[r2SCAN+rVV10] La5Pb2Sn2 (Cmce, no. 64): unit-cell volume = 1214 Å³, number of atoms in the cell = 36
[HSE] ordered Hf0.5Zr0.5Pd2 (Cmmm, no. 65): unit-cell volume (12 atoms) = 204.1 Å³
[r²SCAN] TbIr2Si2 (I4/mmm): unit-cell volume = 164.1 Å³, number of atoms in the cell = 10
[r2SCAN+rVV10] Sm3Au3Sb4 (I-43d): unit-cell volume (40 atoms) = 984.0 Å³
[vdW-DF] CdIn2PbCl6 (R3, no. 146): unit-cell volume (hexagonal axes, Z = 3) = 993.3 Å³
[PBE+D3(BJ)] Mo2W2Se7Te (P3m1): unit-cell volume (12 atoms) = 243.9 Å³
[r²SCAN] InNbO4 (indium niobate) (F-43m, no. 216): unit-cell volume (24 atoms) = 706.0 Å³
[r²SCAN] LiSbS2 (P2/c, no. 13): unit-cell volume = 177.2 Å³, number of formula units Z = 2, volume per atom = 22.15 Å³
[r²SCAN] Gd4O5 (Pbca): unit-cell volume = 1279 Å³, number of atoms in the cell = 72
[GGA-PBEsol] MgPdF4 (Cmmm): unit-cell volume = 148.7 Å³, number of atoms in the cell = 12
[BEEF-vdW] Pb2Hg4Se3S3 (P1, no. 1) (remark: doubtful: it relaxed to a cell whose proportions differ from the given one's by over 8%): unit-cell volume = 390.6 Å³, number of formula units Z = 1
[r²SCAN] WGa2 (Cmcm, no. 63): unit-cell volume (12 atoms) = 180.7 Å³
[r²SCAN] SiSeS (P3221, no. 154): unit-cell volume (Z = 12) = 1441 Å³
[MACE-MPA-0 (machine-learned potential)] Cu3AsS4 (P-43m): unit-cell volume (Z = 1) = 181.2 Å³
[GGA-PBEsol] HfTi2In (P4/mmm, no. 123): unit-cell volume = 74.05 Å³, number of formula units Z = 1
[r²SCAN] NaCd2F5 (Cmcm, no. 63): unit-cell volume (32 atoms) = 531.8 Å³
[GGA-PBEsol] SnPbSSe (Cm, no. 8): unit-cell volume (Z = 4) = 416.5 Å³, volume per atom = 26.03 Å³
[HSE] Be2PoSe (I-42d): unit-cell volume (Z = 4) = 330.4 Å³
[r²SCAN] Pb8Te (I4/mmm, no. 139): unit-cell volume (Z = 2) = 562.4 Å³, volume per atom = 31.24 Å³
[PET-OMat-S (machine-learned potential)] InB4N2As3 (R3m): unit-cell volume (hexagonal axes, 30 atoms) = 393.3 Å³
[HSE] Ca2MgCdAs2I2 (P3m1, no. 156): unit-cell volume = 253.0 Å³, number of formula units Z = 1
[GGA-PBEsol] TaAu (P4/mmm, no. 123): unit-cell volume = 33.99 Å³, number of atoms in the cell = 2
[LDA] HfTi6N7 (I4/mmm, no. 139): unit-cell volume = 265.4 Å³, number of formula units Z = 2, volume per atom = 9.479 Å³
[GGA-PBEsol] La2NiO4 (Fmmm, no. 69): unit-cell volume = 388.1 Å³, number of formula units Z = 4